DFT results

Task: estimate the DFT (PBEsol) result for Pb$_{8}$SeS$_{3}$Te$_{4}$ [#139].
Answer: unit cell volume 964.8 Å³, number of atoms in the cell 32 and volume per atom 30.15 Å³

Task: estimate the r2SCAN meta-GGA result for GaBi$_{3}$O$_{6}$ [#36].
Answer: unit cell volume (Z = 4) 615.2 Å³ and volume per atom 15.38 Å³

Task: estimate the DFT-LDA result for In$_{2}$BiSbTe$_{6}$ [#6].
Answer: unit cell volume 309.8 Å³, number of formula units Z 1 and volume per atom 30.98 Å³

Q: What does DFT (PBEsol) give for TaKP$_{2}$ [#122]?
A: The unit cell volume (16 atoms) is 485.8 Å³.

Task: estimate the HSE06 hybrid DFT result for BaCa6 [R-3].
Answer: unit cell volume (hexagonal axes) 987.4 Å³ and number of atoms in the cell 21

Q: What does r2SCAN+rVV10 give for BaCaBi3 [Pnna]?
A: The unit cell volume is 697.8 Å³, the number of formula units Z is 4 and the volume per atom is 34.89 Å³.

Task: estimate the HSE06 hybrid DFT result for MgCs$_{2}$SiS$_{4}$ [#5].
Answer: unit cell volume (16 atoms) 521.4 Å³

Task: estimate the AM05 result for AlSc$_{3}$ [#139].
Answer: unit cell volume (8 atoms) 168.6 Å³

Task: estimate the DFT (PBEsol) result for In$_{2}$ZrY [#225].
Answer: unit cell volume (16 atoms) 374.4 Å³ and volume per atom 23.40 Å³

Q: What does r2SCAN meta-GGA give for Zn$_{6}$Ag$_{7}$Pd$_{6}$Rh [#8]?
A: The unit cell volume (Z = 2) is 604.8 Å³ and the volume per atom is 15.12 Å³.

Q: What does r2SCAN+D4 give for GaGeTe$_{2}$ [#156]?
A: The unit cell volume is 242.6 Å³ and the number of formula units Z is 2.

Task: estimate the DFT (PBEsol) result for half-Heusler IrHfAs.
Answer: unit cell volume (12 atoms) 224.9 Å³

Q: What does AM05 give for PbNi$_{5}$ [#155]?
A: The unit cell volume (hexagonal axes) is 218.8 Å³ and the number of atoms in the cell is 18.

Q: What does DFT (PBE) give for HfTa2Ni2Si3 [Cmcm]?
A: The unit cell volume is 461.4 Å³ and the number of formula units Z is 4.

Q: What does r2SCAN meta-GGA give for SbAsTa$_{2}$O$_{8}$ [#1]?
A: The unit cell volume is 159.6 Å³ and the number of atoms in the cell is 12.

Task: estimate the DFT-LDA result for GeC [#194].
Answer: unit cell volume 62.73 Å³, number of atoms in the cell 4 and volume per atom 15.68 Å³

Task: estimate the PET-OMAD-S (machine-learned potential) result for LiAl2In3S4Se4 [P-4].
Answer: unit cell volume (Z = 1) 341.3 Å³

Task: estimate the DFT (PBEsol) result for Cu2Ga4As2SeS3 [C2].
Answer: unit cell volume 485.7 Å³, number of formula units Z 2 and volume per atom 20.24 Å³

Task: estimate the r2SCAN+rVV10 result for TlSbO$_{3}$ [#147].
Answer: unit cell volume (Z = 2) 187.8 Å³

Q: What does r2SCAN meta-GGA give for NiTi$_{2}$B$_{2}$ [#71]?
A: The unit cell volume is 103.8 Å³, the number of atoms in the cell is 10 and the volume per atom is 10.38 Å³.

Task: estimate the HSE06 hybrid DFT result for Mg3ZnAg2 [P4/mmm].
Answer: unit cell volume 109.6 Å³ and number of formula units Z 1

Q: What does HISS give for Cd$_{7}$Se$_{3}$Te$_{4}$ [#160]?
A: The unit cell volume (hexagonal axes, 42 atoms) is 1343 Å³.

Task: estimate the r2SCAN meta-GGA result for TaBa$_{2}$NO$_{3}$ [#63].
Answer: unit cell volume (Z = 4) 456.1 Å³

Q: What does MACE-MPA-0 (machine-learned potential) give for Cs$_{4}$SSe [#166]?
A: The unit cell volume (hexagonal axes) is 872.7 Å³ and the number of formula units Z is 3.